Task: estimate the r²SCAN result for Re2SbO6 [C2/c] (remark: metallic, and in good metals electrons carry most of the heat).
Answer: bulk over shear modulus 1.62, longitudinal sound speed 5.73 km/s, transverse sound speed 3.33 km/s, mean sound speed 3.70 km/s, Debye temperature 480 K and minimum lattice thermal conductivity 1.3 W/(m K)

Task: estimate the r2SCAN+U result for YMo16O44 [P1].
Answer: bulk over shear modulus 1.29, longitudinal sound speed 4.20 km/s, transverse sound speed 2.59 km/s, mean sound speed 2.86 km/s, Debye temperature 340 K and minimum lattice thermal conductivity 0.83 W/(m K)

Task: estimate the r²SCAN result for Ba3GaSn2O9 [P-3m1] (remark: metallic, and in good metals electrons carry most of the heat).
Answer: bulk over shear modulus 1.91, longitudinal sound speed 6.08 km/s, transverse sound speed 3.38 km/s, mean sound speed 3.76 km/s, Debye temperature 468 K and minimum lattice thermal conductivity 1.2 W/(m K)

Task: estimate the r2SCAN+rVV10 result for C18H20Cl6N2O2Pt [P-1].
Answer: bulk over shear modulus 2.71, longitudinal sound speed 3.11 km/s, transverse sound speed 1.55 km/s, mean sound speed 1.73 km/s, Debye temperature 231 K and minimum lattice thermal conductivity 0.69 W/(m K)